Within r2SCAN, HfZr2Al [P4/mmm] is found to have an average Bader volume per Hf atom of 22.5 Å3, an average Bader volume per Zr atom of 20.0 Å3 and an average Bader volume per Al atom of 22.5 Å3.
Within SevenNet-l3i5+D3(BJ) (machine-learned potential), a neutral lead-on-lanthanum antisite (PbLa) in La₂PbI₂ [P-3m1] (35-atom host supercell, chemical potentials taken from the elemental phases) is found to have a defect formation enthalpy ΔH_f of 2.08 eV.
BaAgVS4 [P21/m] was studied in r²SCAN + SOC (remark: The undoped crystal's own electrons and holes change the coefficient by 10 μV/K or more up to 10¹⁸ per cm³ at 900 K, and the second set's often at heavier doping and lower temperature too. Those values hang on the gap, and on giving electrons and holes the same relaxation time. r2SCAN usually makes a gap too narrow), where its intrinsic σ/τ along the most conductive axis at 600 K equals 0.00018 ×10¹⁸ per Ω m s, its intrinsic σ/τ along the most conductive axis at 900 K equals 0.012 ×10¹⁸ per Ω m s, its second-highest principal conductivity over scattering time at 600 K without doping equals 0.00014 ×10¹⁸ per Ω m s, its second-highest principal conductivity over scattering time at 900 K without doping equals 0.0093 ×10¹⁸ per Ω m s, its undoped σ/τ along the least conducting axis at 600 K equals 0.00010 ×10¹⁸ per Ω m s and its undoped σ/τ along the least conducting axis at 900 K equals 0.0066 ×10¹⁸ per Ω m s.
Within r2SCAN, Mg (magnesium) [R-3m] is found to have an unscreened intraband plasma energy of 7.62 eV, a minimum principal-axis bare plasma energy ħω_p,min of 7.47 eV, a lowest-energy plasmon of 10.85 eV, a plasmonic quality factor −ε_1/ε_2 at 633 nm of 4.3, a total solar absorptance of an opaque surface of 9 % and a fraction of daylight transmitted by a 10-nm-thick film of 25 %.
Within r2SCAN, K3CuH4 [Pmmn] is found to have a Cu–H nearest-neighbor distance of 1.63 angstrom and a K–H nearest-neighbor distance of 2.74 angstrom.
Y₃Pd₄Ga₂ [C2/m] was studied in r2SCAN, where its ⟨q_Bader⟩(Y) equals 1.73 e, its ⟨q_Bader⟩(Pd) equals -1.24 e and its ⟨q_Bader⟩(Ga) equals -0.12 e.
Cr₄OF₁₁ [P2] was studied in r²SCAN+U, where its band gap pressure coefficient equals -8.6 meV/GPa, its calculated slope of E_g versus the natural logarithm of volume equals 0.39 eV, its relative change in magnetic moment per unit volumetric strain, (dM/M)/(dV/V) equals 0.06 and its inverse volume compressibility equals 46.0 GPa.
SrIr₃B₂ [P6/mmm] was studied in r2SCAN, where its occupation n_5d per Ir atom equals 8.0, its occupied Ir 5d band center relative to the Fermi level equals -3.49 eV, its occupation n_2p per B atom equals 2.6 and its occupied B 2p band center relative to the Fermi level equals -4.97 eV.
The (101) face of Ba₂CaCu₂ZnO₆ [P4/mmm] (11.0 Å thick layer) was studied in SevenNet-l3i5 (machine-learned potential), where its γ_surf equals 0.63 J/m2.
Within HSE06, the (11-20) face of RbGaSbH [P3m1] (10.9 Å thick layer) is found to have a γ_surf of 0.36 J/m2.
Sc₂NiIr₃Si₄ [P-4m2] was studied in r2SCAN, where its bulk modulus equals 188 GPa.
Ba₇Fe(BO₃)₆ [R-3] was studied in r²SCAN+U, where its stiffness matrix element C11 equals 93.8 GPa, its stiffness matrix element C12 equals 38.6 GPa, its stiffness matrix element C13 equals 54.3 GPa, its stiffness matrix element C33 equals 131 GPa, its stiffness matrix element C44 equals 24.0 GPa and its stiffness matrix element C14 equals -3.5 GPa.
Within HSE06+D3(BJ), C₆H₆Te₆ [P2₁/c] (remark: doubtful) is found to have a directionally averaged hole effective mass (harmonic mean) of 1.145 m_0.
Within r2SCAN, Pt₂AuSn₄ [R-3m] (+1% (0001) biaxial strain) is found to have a lattice parameter a of 4.445 angstrom, a lattice parameter c of 27.49 angstrom, a mass density of 11.25 g/cc, a mean distance to the closest neighbouring atom of 2.766 angstrom, a shortest Sn–neighbor distance in the first coordination shell of 2.715 angstrom and a first-shell Sn bond distance (max.) of 2.956 angstrom.
Mg₂InN [P6₃/mmc] was studied in r2SCAN, where its stiffness matrix element C11 equals 169 GPa, its stiffness matrix element C12 equals 57.4 GPa, its stiffness matrix element C13 equals 15.6 GPa, its stiffness matrix element C33 equals 107 GPa and its stiffness matrix element C44 equals 4.0 GPa.
Zn₂In₂Ga [P4/mbm] was studied in r2SCAN, where its Zn-3d N(E_F) per eV per Zn atom equals 0.011, its In-5s N(E_F) per eV per In atom equals 0.15, its In-5p N(E_F) per eV per In atom equals 0.35, its Ga-4s N(E_F) per eV per Ga atom equals 0.13 and its Ga-4p N(E_F) per eV per Ga atom equals 0.37.
Within r²SCAN + SOC, mobile holes (h⁺) in V₂MoO₈ [C2/m] (remark: The undoped crystal's own electrons and holes change the coefficient by 10 μV/K or more up to 10²⁰ per cm³ at 300 K, up to 10²¹ at 600 K and up to 10²¹ at 900 K, and the second set's often at heavier doping and lower temperature too. Those values, of which some even have their sign reversed, hang on the gap, and on giving electrons and holes the same relaxation time. r2SCAN usually makes a gap too narrow) is found to have a 300 K Seebeck coefficient when doped to 1e+18 carriers per cubic centimeter of -181 μV K⁻¹, a 300 K Seebeck coefficient when doped to 1e+19 carriers per cubic centimeter of -109 μV K⁻¹, a 300 K Seebeck coefficient when doped to 1e+20 carriers per cubic centimeter of 240 μV K⁻¹ and a 300 K Seebeck coefficient when doped to 1e+21 carriers per cubic centimeter of 129 μV K⁻¹.
Mg₅ZnS₂Te₄ [P3m1] (+1.2% (0001) biaxial strain) was studied in r2SCAN, where its mean atomic volume equals 29.5 Å^3/atom.
Gd3ScO [Pm-3m] (+2.4% biaxial strain in the (001) plane, other dimensions held) was studied in PBEsol (remark: not the ground state), where its electronic DOS in a window of about ±0.2 eV centered on the Fermi energy equals 1.137 states/eV per atom, its spin polarization P close to the Fermi level equals -30.81 %, its highest spin magnetic moment among all atomic sites equals 6.979 Bohr magnetons, its E_strain equals 11.79 meV atom⁻¹ and its mean in-plane normal stress in the tension-positive convention equals 3.226 GPa.
C₁₂H₁₄Br₂SiZr [C2/c] was studied in HSE06, where its calculated min. direct gap equals 3.52 eV and its bandgap calculated with spin–orbit coupling (SOC) equals 3.52 eV.
HfPd₅Zn₄ [P4/mmm] was studied in r2SCAN, where its Hf-5d N(E_F) per eV per Hf atom equals 1.14, its Pd-4d N(E_F) per eV per Pd atom equals 0.22 and its Zn-3d N(E_F) per eV per Zn atom equals 0.006.
Within LDA, the (100) face of Zn₂Ga₂Al₃ [C2/m] (22.8 Å thick layer) is found to have a calculated E_g of 0.00 eV.
Within r2SCAN, NaAg₅F₆ [C2/m] is found to have an electron effective mass along a direction 3° from [100] of 0.47 m_0, an electron m* at 3° relative to the a–b plane normal of 0.50 m_0 and an electron m* (∥ b) of 0.51 m_0.
Within r²SCAN+rVV10, Ba2Ca2Sb2S [I4/mmm] is found to have a V_zz(S) of 1.74 ×10²¹ V/m², a quadrupole asymmetry parameter for sulfur of 0.00, an abs(C_Q) for S of 2.93 MHz and a highest NQR transition frequency for S of 1.46 MHz.